* SrCd2Sb2 (space group P-3m1): GGA-PBE volume of the unit cell 157.1 Å³, number of formula units Z 1
* B4NPAs2 (space group Pmm2): PBE+D3(BJ) volume of the conventional unit cell (8 atoms) 117.0 Å³, volume per atom 14.63 Å³
* Ga2AuAgTe8 (space group P-1): GGA-PBEsol volume of the unit cell 311.2 Å³, number of formula units Z 1
* Be2GeSiP4 (space group I-4): r2SCAN+rVV10 unit cell volume 271.5 Å³, number of formula units Z 2